| crystal | space group | case | functional | remark | formation energy [eV] |
|---|---|---|---|---|---|
| triclinic Ge6SiC | #1 | neutral vacant germanium site (site 6 of 6), 32-atom cell, μi = μi(pure element) | hybrid DFT (HSE06) | doubtful: it includes the strain energy of another functional's geometry | 1.64 |
| triclinic PdTe4 | #2 | neutral vacant palladium site, 30-atom supercell, Pd-rich conditions | rVV10 | - | 1.59 |
| double perovskite Ba2HoRuO6 | - | neutral vacant oxygen site, O-rich chemical potentials | DFT (r2SCAN) | - | 4.13 |
| Y2NiZn7 | P-4m2 | neutral Zn vacancy (site 5 of 5), 30-atom cell, from the pure elements | hybrid DFT (HSE06) | doubtful: it includes the strain energy of another functional's geometry | 0.32 |
| tetragonal BaAgIn6 | #123 | neutral vacant barium site, 32-atom cell, μi = μi(pure element) | PET-OMat-S (machine-learned potential) | - | 2.67 |
| orthorhombic platinum digermanide | #58 | neutral vacant germanium site, Ge-rich chemical potentials | DFT (r2SCAN) | - | 1.65 |
| monoclinic KAgCdS2 | #13 | neutral vacant potassium site, 30-atom cell, μi = μi(pure element) | DFT-LDA | doubtful: it includes the strain energy of another functional's geometry | 3.64 |
| triclinic Pb6SSe2Te3 | #1 | neutral vacant lead site (next to 4 Se and 2 Te), 24-atom cell, μi = μi(pure element) | DFT (r2SCAN) | doubtful: it includes the strain energy of another functional's geometry | 2.02 |
| orthorhombic MgSc2SnN4 | #25 | neutral vacant scandium site (site 2 of 2), 32-atom cell, μi = μi(pure element) | DFT (r2SCAN) | - | 10.30 |
| rhombohedral Hf4MoC5 | #166 | neutral vacant hafnium site (site 2 of 2), 30-atom cell, μi = μi(pure element) | TM | doubtful: it includes the strain energy of another functional's geometry | 9.84 |
| orthorhombic Pd4Ni2Ge2Si | #38 | neutral palladium-on-silicon antisite defect, 36-atom cell, μi = μi(pure element) | hybrid DFT (HSE06) | doubtful: it includes the strain energy of another functional's geometry | 4.36 |
| tetragonal ScPdIn5 | #123 | neutral interstitial oxygen atom, 28-atom cell, μi = μi(pure element) | DFT (r2SCAN) | - | -2.37 |
| lanthanum hafnate pyrochlore | - | neutral vacant oxygen site, O-rich chemical potentials | DFT (r2SCAN) | - | 6.88 |
| Cd4Zn2Se5Te | Cm | neutral Zn vacancy (next to 2 Se and 2 Te), 36-atom cell, from the pure elements | DFT (r2SCAN) | - | 3.26 |
| triclinic YAu8Al4 | #2 | neutral gold-on-aluminum antisite defect, 26-atom cell, μi = μi(pure element) | hybrid DFT (HSE06) | doubtful: it includes the strain energy of another functional's geometry | 0.84 |
| cubic Ga4Sb3As | #215 | neutral vacant antimony site, Sb-rich chemical potentials | r²SCAN+rVV10 | - | 3.14 |